Calculated properties

DFT-HSE06 run on monoclinic HfO2, complex of Ta on the Hf site and Mg on the Hf site (remark: the host may rearrange around Mg_Hf–Ta_Hf(+1)) finished: complex binding energy (Mg_{Hf}[0] + Ta_{Hf}[+1] ⇌ (Mg_{Hf}-Ta_{Hf})[+1], energy cost of separating the pair) = 0.20 eV
DFT-r2SCAN run on tetragonal Y-Ir-Zn-Ga compound Y2Ir3ZnGa4 (No. 115) finished: partial DOS of Y 4d states at EF per eV and Y atom = 0.57, partial DOS of Ir 5d states at EF per eV and Ir atom = 0.51, partial DOS of Zn 3d states at EF per eV and Zn atom = 0.020, partial DOS of Ga 4s states at EF per eV and Ga atom = 0.041, partial DOS of Ga 4p states at EF per eV and Ga atom = 0.38
r2SCAN+rVV10 with HSE06 band edges run on ZnS(0001)A (P63mc) [4H polytype] deposited on C(111) (Fd-3m) finished: valence band offset ΔEv (positive if lower in C) = 0.624 eV, conduction band offset ΔEc (positive if lower in C) = -1.24 eV
DFT-r2SCAN run on L21 GaVFe2 finished: iron 3d occupation number per atom = 6.8, occupied Fe 3d band centre relative to EF = -2.25 eV, vanadium 3d occupation number per atom = 4.0, occupied V 3d band centre relative to EF = -1.92 eV, gallium 4s occupation number per atom = 1.2, occupied Ga 4s band centre relative to EF = -7.73 eV
r2SCAN+rVV10 run on monoclinic La4N2Te2S (No. 12) finished: S-site Vzz = -2.03 ×10²¹ V/m², S-site field-gradient asymmetry parameter = 0.61, magnitude of CQ(S) = 3.40 MHz, highest pure quadrupole resonance frequency of sulfur = 1.80 MHz
r2SCAN+rVV10 with HSE06 band edges run on P-3m1 MgBe2N2(0001) on P63/mmc WSe2(0001) finished: valence band offset ΔEv (positive if lower in WSe2) = 0.16 eV, conduction band offset ΔEc (positive if lower in WSe2) = 4.17 eV
DFT-PBEsol run on monoclinic Sc2H2O2SeS (No. 6) finished: shear modulus (VRH average) = 21.17 GPa, VRH Young's modulus = 56.67 GPa, Hill-averaged Poisson ratio = 0.338, aggregate compressional wave velocity VP = 5.128 km s⁻¹, transverse wave speed cT in a polycrystalline solid = 2.536 km s⁻¹
DFT-PBEsol run on tetragonal LuSc2InN4 (lutetium scandium indium nitride) (No. 123) finished: elastic constant C33 = 366.4 GPa, elastic constant C44 = 142.8 GPa, Hill-averaged Poisson ratio = 0.215, aggregate compressional wave velocity VP = 7.101 km s⁻¹, transverse wave speed cT in a polycrystalline solid = 4.280 km s⁻¹, θD^el = 614.1 K
DFT-HSE06 run on bixbyite In2O3 (No. 206), complex of a F interstitial and Hf on the In site (remark: Hf_In–F_i can rearrange into a lower defect) finished: total magnetization for charge state q = +1 = 1 Bohr magnetons, total magnetization for charge state q = 0 = 0 Bohr magnetons
DFT-r2SCAN run on hexagonal Ti-Fe-Cu-Al compound Ti3FeCu2Al3 (No. 189) finished: reflectance at 450 nm = 53 %, reflectance at 550 nm = 52 %, reflectance at 633 nm = 60 %, reflectance at 650 nm = 60 %
r2SCAN + SOC run on In4AtBr3 (Cmmm) finished: energy separation of the spin-split valence bands = 0.00 meV, spin-splitting coefficient αVB = 0.00 eV Å, spin-splitting energy ΔE (CB) = 0.00 meV, CB spin-splitting coefficient α = 0.00 eV Å
r2SCAN+rVV10 run on hexagonal Cs-Rb-Bi compound Cs2RbBi (No. 194) finished: VB1–VB2 splitting = 0.06 eV
HSE06 + SOC run on monoclinic ordered CuGaTe1.5S0.5 (No. 5) finished: intrinsic σ/τ at 900 K = 0.0011 ×10¹⁸ per Ω m s
DFT-r2SCAN run on SrTiGe2O7 (C2) finished: energy above the ground-state hull = 56 meV atom⁻¹, cohesive energy Ec = 5.62 eV/atom, density ρ = 4.63 g/cm3
DFT-r2SCAN run on Ti4P3 contact on AlN(0001) finished: interface energy = 2.27 J/m2
DFT-HSE06 run on NiO2F (P-1) finished: largest unsigned sphere-projected magnetic moment among nickel sites = 1.47 Bohr magnetons, largest unsigned sphere-projected magnetic moment among oxygen sites = 0.53 Bohr magnetons
r2SCAN+U+rVV10 run on trigonal RbAgMn2Br8 (rubidium silver manganese bromide) (No. 147) finished: E_form = -0.97 eV/atom
G0W0@r2SCAN run on rhombohedral Ba3As2O8 (No. 166) finished: theoretical QP gap at the G0W0 level = 7.33 eV
r2SCAN + SOC run on rhombohedral Bi2TeSe2 (No. 160), hole-type charge carriers (remark: The undoped crystal's own electrons and holes change the coefficient by 10 μV/K or more up to 10¹⁸ per cm³ at 300 K, up to 10¹⁹ at 600 K and up to 10²⁰ at 900 K, and the second set's often at heavier doping and lower temperature too. Those values, of which some even have their sign reversed, hang on the gap, and on giving electrons and holes the same relaxation time. r2SCAN usually makes a gap too narrow. HSE06 gives these bands a gap of 0.05 eV) finished: peak relaxation-time-normalized power factor at 300 K = 14 ×10¹⁰ W/(m K² s), peak relaxation-time-normalized power factor at 600 K = 33 ×10¹⁰ W/(m K² s), peak relaxation-time-normalized power factor at 900 K = 66 ×10¹⁰ W/(m K² s)
DFT-r2SCAN run on Bi2MnRhO8 (Cmmm) finished: modulus of rigidity (G) = 72.2 GPa, elastic modulus (E) = 191 GPa, Poisson's ratio σ = 0.32, density ρ = 8.04 g/cm3, bulk modulus = 176 GPa
M06-2X run on monoclinic YP5 (yttrium phosphide) (No. 11), uniaxial strain ∥ [100]: +3%, transverse dimensions constant finished: theoretical direct band gap = 3.458 eV
DFT-r2SCAN run on CaCu6O8 (Fm-3m) finished: a = 9.148 Å
rVV10 run on trigonal TaWMo2S8 (tantalum tungsten molybdenum sulfide) (No. 156), biaxially strained by +1.5% in the (0001) plane, cell otherwise fixed finished: lowest optical-branch frequency at the BZ center (negative for an imaginary mode) = 15.50 cm-1
DFT-r2SCAN run on ScMg2Zr4 (Cmmm) finished: scandium 3d occupation number per atom = 1.8, occupied Sc 3d band centre relative to EF = -1.03 eV, zirconium 4d occupation number per atom = 3.2, occupied Zr 4d band centre relative to EF = -1.39 eV
DFT-r2SCAN run on tetragonal Sc-Zn-Sn compound Sc2ZnSn (No. 123) finished: mean atomic spin moment of scandium including its induced spin density = 0.48 Bohr magnetons
HSE06 + SOC run on rhombohedral Sb2Se3 (R-3m), holes finished: S at carrier concentration 1e+18 cm⁻³ and T = 300 K = 266 μV K⁻¹, S at carrier concentration 1e+19 cm⁻³ and T = 300 K = 124 μV K⁻¹, S at carrier concentration 1e+20 cm⁻³ and T = 300 K = 103 μV K⁻¹
HSE06 + SOC run on Sr3Ga2P4 (C2/c) finished: undoped electrical conductivity over relaxation time along the best-conducting direction at 900 K = 0.00015 ×10¹⁸ per Ω m s, undoped conductivity-to-relaxation-time ratio in the second most conductive principal direction at 900 K = 8.3e-05 ×10¹⁸ per Ω m s, undoped conductivity-to-relaxation-time ratio in the third most conductive principal direction at 900 K = 6.3e-05 ×10¹⁸ per Ω m s
DFT-r2SCAN run on cubic V-Ir-Sn compound VIrSn (No. 216) finished: max. longitudinal piezo coefficient e = 2.32 C/m², max. longitudinal piezo coefficient d = 20.4 pC/N, largest piezoelectric shear constant d = 35.3 pC/N, hydrostatic d coefficient magnitude = 0.0 pC/N, max. longitudinal piezo voltage constant g = 44.2 mV m/N, largest squared electromechanical coupling coefficient for thickness vibration = 5.1 %
DD-RSH-CAM run on orthorhombic BaTi2O5 (barium titanium oxide) (No. 62), Nb on the Ti site, Wyckoff site 4c, atomic coordinates 0.27, 0.25, 0.9 finished: (+1/0) defect level above the top of the valence band = 4.68 eV, (+1/0) defect level below the bottom of the conduction band = 1.34 eV, (0/-1) defect level above the top of the valence band = 5.71 eV, (0/-1) defect level below the bottom of the conduction band = 0.31 eV
r2SCAN+rVV10 run on tetragonal In2CuPSe2 (No. 119) finished: average Bader volume per Cu atom = 15.5 Å³, average Bader volume per In atom = 21.2 Å³, average Bader volume per P atom = 29.5 Å³, average Bader volume per Se atom = 30.2 Å³
r2SCAN+rVV10 run on KSnCl3 (R3c) finished: effective mass of electrons = 1.80 mₑ
DFT-r2SCAN run on rhombohedral Lu2MgGeO6 (No. 146), -2.4% isotropic strain within the (0001) plane finished: lowest optical-branch frequency at the BZ center (negative for an imaginary mode) = 131.4 cm-1, direction-averaged optical dielectric constant = 3.820, polarization-averaged long-wavelength refractive index = 1.954, linear birefringence (e-ray index minus o-ray index) = -0.026